Formula	Symmetry	Functional	Result	expt.
lanthanum fluorosulfide	P6_3/mmc	r2SCAN	electronic contribution to the dielectric constant 5.21; vibrational part of the static dielectric constant 14.8; index of refraction 2.28; birefringence 0.050; reflectivity below the band gap 0.153; electronic contribution to the polarizability 8.21 Å³ per formula unit	LaSF (tetragonal, PbFCl type, P4/nmm): refractive index 2.06 (least principal value, immersion)
Rb4SSe	P4/mmm	LAK	calculated Eg (direct) 2.161 eV	-
ZrTi2Ga2	P4/mbm	r2SCAN	magnetic moment 0.00 μB per atom	-
nickel monoboride	Cmcm	r2SCAN	volume-normalised absorption cross-section of a small spherical particle in water over 400–700 nm 16 μm²/μm³; volume-normalised absorption cross-section of a small spherical particle in water over 700–1350 nm 7.5 μm²/μm³	-